Simulation summary

CoBa2TeO6 (No. 225); r2SCAN+U; F_vib(50 K): 56 meV atom⁻¹; F_vib(100 K): 54 meV atom⁻¹; F_vib(200 K): 42 meV atom⁻¹; F_vib(298 K): 22 meV atom⁻¹; F_vib(600 K): -77 meV atom⁻¹; F_vib(1000 K): -265 meV atom⁻¹
VNb6Rb2Cl18 (No. 148); r2SCAN+U; F_vib(50 K): 35 meV atom⁻¹; F_vib(100 K): 31 meV atom⁻¹; F_vib(200 K): 14 meV atom⁻¹; F_vib(298 K): -14 meV atom⁻¹; F_vib(600 K): -142 meV atom⁻¹; F_vib(1000 K): -370 meV atom⁻¹
CrBiAsO6 (No. 5); r2SCAN+U; F_vib(50 K): 71 meV atom⁻¹; F_vib(100 K): 70 meV atom⁻¹; F_vib(200 K): 61 meV atom⁻¹; F_vib(298 K): 45 meV atom⁻¹; F_vib(600 K): -38 meV atom⁻¹; F_vib(1000 K): -202 meV atom⁻¹
GaRhRuTi (No. 216); r²SCAN; F_vib(50 K): 37 meV atom⁻¹; F_vib(100 K): 35 meV atom⁻¹; F_vib(200 K): 22 meV atom⁻¹; F_vib(298 K): -2 meV atom⁻¹; F_vib(600 K): -118 meV atom⁻¹; F_vib(1000 K): -331 meV atom⁻¹
FeMg2BiO6 (No. 146); r2SCAN+U; F_vib(50 K): 67 meV atom⁻¹; F_vib(100 K): 66 meV atom⁻¹; F_vib(200 K): 59 meV atom⁻¹; F_vib(298 K): 45 meV atom⁻¹; F_vib(600 K): -34 meV atom⁻¹; F_vib(1000 K): -195 meV atom⁻¹
NaGaSi2O6 (C2/c); r²SCAN; F_vib(50 K): 89 meV atom⁻¹; F_vib(100 K): 88 meV atom⁻¹; F_vib(200 K): 82 meV atom⁻¹; F_vib(298 K): 69 meV atom⁻¹; F_vib(600 K): 0.0 meV atom⁻¹; F_vib(1000 K): -144 meV atom⁻¹
BiZn2O6P (No. 62); r²SCAN; F_vib(50 K): 72 meV atom⁻¹; F_vib(100 K): 70 meV atom⁻¹; F_vib(200 K): 59 meV atom⁻¹; F_vib(298 K): 41 meV atom⁻¹; F_vib(600 K): -49 meV atom⁻¹; F_vib(1000 K): -223 meV atom⁻¹
RhCa2BaO5 (No. 71); r²SCAN; F_vib(50 K): 55 meV atom⁻¹; F_vib(100 K): 54 meV atom⁻¹; F_vib(200 K): 43 meV atom⁻¹; F_vib(298 K): 24 meV atom⁻¹; F_vib(600 K): -73 meV atom⁻¹; F_vib(1000 K): -259 meV atom⁻¹
Hf2Ba3O7 (No. 139); r²SCAN; F_vib(50 K): 49 meV atom⁻¹; F_vib(100 K): 46 meV atom⁻¹; F_vib(200 K): 31 meV atom⁻¹; F_vib(298 K): 8 meV atom⁻¹; F_vib(600 K): -104 meV atom⁻¹; F_vib(1000 K): -310 meV atom⁻¹
Ca4P2Te (No. 122); r2SCAN+rVV10; F_vib(50 K): 31 meV atom⁻¹; F_vib(100 K): 28 meV atom⁻¹; F_vib(200 K): 10 meV atom⁻¹; F_vib(298 K): -19 meV atom⁻¹; F_vib(600 K): -150 meV atom⁻¹; F_vib(1000 K): -383 meV atom⁻¹
Zr5AgSn3 (P63/mcm); r²SCAN; F_vib(50 K): 24 meV atom⁻¹; F_vib(100 K): 19 meV atom⁻¹; F_vib(200 K): -4 meV atom⁻¹; F_vib(298 K): -38 meV atom⁻¹; F_vib(600 K): -187 meV atom⁻¹; F_vib(1000 K): -445 meV atom⁻¹
RbGeBr3 (rubidium germanium tribromide) (No. 33); r2SCAN+rVV10; F_vib(50 K): 14 meV atom⁻¹; F_vib(100 K): 4 meV atom⁻¹; F_vib(200 K): -32 meV atom⁻¹; F_vib(298 K): -79 meV atom⁻¹; F_vib(600 K): -270 meV atom⁻¹; F_vib(1000 K): -582 meV atom⁻¹
hexagonal GST147 (No. 164); r2SCAN+rVV10; F_vib(50 K): 15 meV atom⁻¹; F_vib(100 K): 7 meV atom⁻¹; F_vib(200 K): -25 meV atom⁻¹; F_vib(298 K): -69 meV atom⁻¹; F_vib(600 K): -248 meV atom⁻¹; F_vib(1000 K): -546 meV atom⁻¹
SrGe2O5 (No. 64); r²SCAN; F_vib(50 K): 72 meV atom⁻¹; F_vib(100 K): 70 meV atom⁻¹; F_vib(200 K): 61 meV atom⁻¹; F_vib(298 K): 46 meV atom⁻¹; F_vib(600 K): -38 meV atom⁻¹; F_vib(1000 K): -203 meV atom⁻¹
TlNa3Br6 (No. 14); r2SCAN+rVV10; F_vib(50 K): 17 meV atom⁻¹; F_vib(100 K): 8 meV atom⁻¹; F_vib(200 K): -23 meV atom⁻¹; F_vib(298 K): -66 meV atom⁻¹; F_vib(600 K): -243 meV atom⁻¹; F_vib(1000 K): -538 meV atom⁻¹
K2NbF7 (dipotassium heptafluoroniobate) (No. 14); r²SCAN; F_vib(50 K): 49 meV atom⁻¹; F_vib(100 K): 46 meV atom⁻¹; F_vib(200 K): 30 meV atom⁻¹; F_vib(298 K): 6 meV atom⁻¹; F_vib(600 K): -107 meV atom⁻¹; F_vib(1000 K): -315 meV atom⁻¹
MoBa2O5 (No. 33); r²SCAN; F_vib(50 K): 56 meV atom⁻¹; F_vib(100 K): 53 meV atom⁻¹; F_vib(200 K): 39 meV atom⁻¹; F_vib(298 K): 17 meV atom⁻¹; F_vib(600 K): -89 meV atom⁻¹; F_vib(1000 K): -286 meV atom⁻¹
Ca4As2Te (No. 227); r2SCAN+rVV10; F_vib(50 K): 27 meV atom⁻¹; F_vib(100 K): 22 meV atom⁻¹; F_vib(200 K): -1 meV atom⁻¹; F_vib(298 K): -34 meV atom⁻¹; F_vib(600 K): -180 meV atom⁻¹; F_vib(1000 K): -433 meV atom⁻¹
beta-Si3N4 (P63/m); r²SCAN; F_vib(50 K): 116 meV atom⁻¹; F_vib(100 K): 116 meV atom⁻¹; F_vib(200 K): 113 meV atom⁻¹; F_vib(298 K): 107 meV atom⁻¹; F_vib(600 K): 61 meV atom⁻¹; F_vib(1000 K): -49 meV atom⁻¹
Cr3B7O13I (No. 219); r2SCAN+U; F_vib(50 K): 113 meV atom⁻¹; F_vib(100 K): 112 meV atom⁻¹; F_vib(200 K): 107 meV atom⁻¹; F_vib(298 K): 98 meV atom⁻¹; F_vib(600 K): 42 meV atom⁻¹; F_vib(1000 K): -80 meV atom⁻¹
La6MnGe2S14 (P3); r²SCAN; F_vib(50 K): 35 meV atom⁻¹; F_vib(100 K): 32 meV atom⁻¹; F_vib(200 K): 14 meV atom⁻¹; F_vib(298 K): -14 meV atom⁻¹; F_vib(600 K): -141 meV atom⁻¹; F_vib(1000 K): -370 meV atom⁻¹
PdNi3Ti2HfAs4 (No. 6); r²SCAN; F_vib(50 K): 34 meV atom⁻¹; F_vib(100 K): 31 meV atom⁻¹; F_vib(200 K): 14 meV atom⁻¹; F_vib(298 K): -13 meV atom⁻¹; F_vib(600 K): -138 meV atom⁻¹; F_vib(1000 K): -364 meV atom⁻¹